First-principles data

monoclinic BaSr4Te5 (space group C2/m, No. 12) / r2SCAN meta-GGA / unit cell volume: 778.9 Å³ / number of formula units Z: 2
hexagonal Eu2Re3Ru (space group P63/mmc, No. 194) / PBE+U / unit cell volume: 231.5 Å³ / number of atoms in the cell: 12